Formula; Space group; Theory; Mass density [g/cm^3]; ⟨d_NN⟩ [Å]; Length of lattice vector a [Å]; Unit-cell edge length c [Å]; Mg-site bond length averaged over the 4 nearest neighbours [Å]
ordered Mg0.2Zn0.8S0.8Te0.2; R3m, #160; DFT (r2SCAN); 4.108; 2.376; 3.956; 48.47; 2.433